HSE predicts that Sr3WO6 (P21/c) has a computed electronic band gap of 4.55 eV.
r2SCAN+rVV10 predicts that KNbOCl4 (C2, No. 5) has an E_exf per unit area of 12.9 meV Å⁻² and a monolayer electron affinity of 5.37 eV.